potassium strontium plutonium chloride KSr2PuCl8 (space group P2/m, #10)
functional: r2SCAN+rVV10
mean atomic volume: 31.6 A^3/atom

tantalum gold nitride Ta3AuN (space group Cmcm, #63)
functional: DFT (r2SCAN)
mean atomic volume: 15.0 A^3/atom

Ni-Ag-Cu-Sn compound Ni7AgCuSn3 (space group Imm2, #44)
functional: DFT (r2SCAN)
mean atomic volume: 13.3 A^3/atom

MgCd2C3N6 (space group C2/m, #12)
functional: DFT (PBEsol)
mean atomic volume: 12.3 A^3/atom

Ba-Ni-In compound Ba2Ni2In3 (space group C2/m, #12)
functional: DFT (r2SCAN)
mean atomic volume: 25.8 A^3/atom

lanthanum vanadium nitride La2V2N3 (space group C2/m, #12)
functional: DFT (r2SCAN)
mean atomic volume: 14.7 A^3/atom

Sr-Ir-In compound Sr2IrIn2 (space group C2/m, #12)
functional: DFT (r2SCAN)
mean atomic volume: 28.9 A^3/atom

Li2HgGeS2Se2 (space group C2, #5)
functional: MS-PBEl
mean atomic volume: 23.4 A^3/atom

Mg-Co compound Mg5Co (space group P4/mmm, #123)
functional: DFT (LDA)
mean atomic volume: 18.3 A^3/atom

Sc2GeSe (space group Pmmm, #47)
functional: DFT (r2SCAN)
mean atomic volume: 20.7 A^3/atom

scandium niobium tin germanide Sc4Nb4SnGe3 (space group I4mm, #107)
functional: PET-OMAD-S (machine-learned potential)
mean atomic volume: 19.2 A^3/atom

Pd-Ag-Sn compound PdAgSn (space group P4mm, #99), 4 GPa
functional: DFT (r2SCAN)
mean atomic volume: 17.7 A^3/atom